Computed values

formula  symmetry  case  theory  result
orthorhombic ZrHf2S  Cmcm  -  HSE06  lowest zone-centre optic mode frequency (negative when imaginary) 71.24 cm-1
Y5Rh2O12  C2/m  at 8 GPa  PBEsol+DMFT  largest screened d-shell local moment in the paramagnetic phase 0.842 Bohr magnetons; highest instantaneous on-site magnetic moment of the d electrons 1.532 Bohr magnetons; quasi-particle mass in units of the bare band mass 2.262
monoclinic BeNiGe2O6  C2/c  -  r2SCAN+U  conduction-band density-of-states effective mass 0.41 m₀; CB effective density of states at 300 K 6.5e+18 cm⁻³; spacing of the two lowest conduction bands in the spin channel of the CBM 0.35 eV; hole effective mass 9.5 m₀; hole DOS effective mass 7.5 m₀; effective density of states in the valence band at 300 K 5.2e+20 cm⁻³
NaCa2Si3O8(OH)  P-1  Si vacancy, site 2i at 0.15 0.55 0.78  HSE06  (−/2−) charge transition level above the VBM 3.17 eV; (−/2−) charge transition level below the CBM 3.59 eV; (2−/4−) charge transition level above the VBM 4.23 eV; (2−/4−) charge transition level below the CBM 2.53 eV
hexagonal Pt2InAs  P-6m2  -  r2SCAN+rVV10  modulus of rigidity (G) 32 GPa; elastic modulus 91 GPa
orthorhombic C6H8MnO4S2  P21212  -  r2SCAN+rVV10  vibrational free energy at 50 K 186 meV atom⁻¹; vibrational free energy at 100 K 185 meV atom⁻¹; vibrational free energy at 200 K 179 meV atom⁻¹; vibrational free energy at 298 K 168 meV atom⁻¹; vibrational free energy at 600 K 115 meV atom⁻¹; vibrational free energy at 1000 K 4 meV atom⁻¹
stannite-type Cu2FeGeSe4  -  neutral Fe-site vacancy (V_Fe), μ_Fe at the Fe-rich limit  r2SCAN  defect formation energy without geometry optimisation 1.14 eV
tetragonal IrSi4O10  P4/ncc  lattice parameters set to CoSi4O10 values  DD-r2SCANH  largest local magnetic moment (spin contribution) 1.609 Bohr magnetons
Cu2MgGeS2Se2  C2  -  HSE12  theoretical minimum vertical band gap 2.079 eV
orthorhombic Cu2NpRuO8  Cmmm  -  r2SCAN  net magnetic moment μ 0.00 μB/atom
V8Co  I4/mmm  -  r2SCAN  heat of formation -0.07 eV per atom
monoclinic K4Sr2TiP4  Cc  -  r2SCAN+rVV10  convex hull distance ΔE_hull 0.0 meV atom⁻¹; cohesion energy 3.36 eV per atom; D_calc 2.56 g cm⁻³